At the r²SCAN level, CaBiRhO6 (space group No. 163) shows an E_hull of 73 meV/atom, an energy of cohesion of 4.37 eV/atom, a N(EF) of 0.23 per eV per atom, an unrenormalized Sommerfeld coefficient γ0 of 4.86 mJ/(mol K²), a theoretical density of 6.06 g/cm3 and a formation enthalpy with spin-orbit coupling of -1.334 eV/atom.